HSE06 + SOC predicts that CaIn2As2 (R-3m) has an undoped electrical conductivity over relaxation time at 600 K of 0.028 ×10¹⁸ per Ω m s and an undoped electrical conductivity over relaxation time at 900 K of 0.23 ×10¹⁸ per Ω m s. r2SCAN gives the a-ZrO2–Ti3W interface (remark: a learned potential made the glass) a vacuum work function of the separated metal slab of 3.560 eV and an unrelaxed work of separation of 4.236 J/m2.